Formula & Space group & Method & Result \\
\hline
AgZn2AlO4 & I-42m & DFT-PBEsol & cell volume V 193.0 Å³; number of atoms in the cell 16; volume per atom 12.07 Å³ \\
ordered Hg0.5Zn0.5S & R3m & DFT-HSE06 & unit cell volume (hexagonal axes) 548.6 Å³; number of atoms in the cell 24 \\
TiAu2Ag6 & C2/m & DFT-PBEsol & unit cell volume (Z = 2) 298.4 Å³ \\
MnIrGe & Pnma & DFT-r2SCAN & volume of the conventional unit cell 182.4 Å³; number of formula units Z 4; volume per atom 15.20 Å³ \\
La3ScIn4 & P4/mmm & DFT-r2SCAN & volume of the unit cell 229.1 Å³; number of atoms in the cell 8; volume per atom 28.64 Å³ \\
HfZrN2 & P4/mmm & vdW-DF3-opt1 & volume of the unit cell 46.66 Å³; number of formula units Z 1 \\
ZnGaAsS & R3m & r2SCAN+rVV10 & unit-cell volume (hexagonal axes, 12 atoms) 252.4 Å³; volume per atom 21.03 Å³ \\
Au4Ag2In3 & C2/m & HSEsol+SOC & unit-cell volume (18 atoms) 336.9 Å³ \\
Rh2Si & Pnma & PBE0 & conventional cell volume (12 atoms) 155.3 Å³ \\
BaCaTi2O6 & Amm2 & DFT-PBEsol & conventional cell volume (20 atoms) 249.9 Å³ \\
gallium bismide & P4/nmm & r2SCAN+rVV10 & volume of the conventional unit cell (4 atoms) 104.2 Å³ \\
Ni6(P3O10)(P2O7)2 & P21/m & r2SCAN+U & unit cell volume (Z = 2) 828.1 Å³ \\